DFT results

## YAsTe (space group Pnma, no. 62)
r2SCAN+rVV10 results
energy separation between the two highest valence bands: 0.00 eV

## BaSrGa4O8 (space group P-31m)
DFT (r2SCAN) results
energy separation between the two highest valence bands: 0.00 eV

## CaAgScTe₃ (space group Cmcm, no. 63)
r2SCAN+rVV10 results
energy separation between the two highest valence bands: 0.00 eV

## C₁₆H₁₃BrO₄ (space group P-1, no. 2)
r2SCAN+rVV10 results
energy separation between the two highest valence bands: 0.23 eV

## C₁₈H₁₅ClN₄O₂ (space group P-1, no. 2)
r2SCAN+rVV10 results
energy separation between the two highest valence bands: 0.16 eV

## Na₆(PO₄)₂·H₂O (space group C2/c, no. 15)
DFT (r2SCAN) results
energy separation between the two highest valence bands: 0.00 eV

## Rb₃Ag₂Cl₅ (space group Immm, no. 71)
r2SCAN+rVV10 results
energy separation between the two highest valence bands: 0.01 eV

## Sr₂YAg₅S₆ (space group C2/m, no. 12)
DFT (r2SCAN) results
energy separation between the two highest valence bands: 0.11 eV

## Ca₃BiP (space group Pm-3m, no. 221)
r2SCAN+rVV10 results
energy separation between the two highest valence bands: 0.00 eV

## pyrochlore lanthanum cerate
DFT (r2SCAN) results
energy separation between the two highest valence bands: 0.00 eV

## C₁₂H₁₈O₇ (space group P-1, no. 2)
r2SCAN+rVV10 results
energy separation between the two highest valence bands: 0.00 eV

## K2SnF4 (space group Fdd2)
DFT (r2SCAN) results
energy separation between the two highest valence bands: 1.56 eV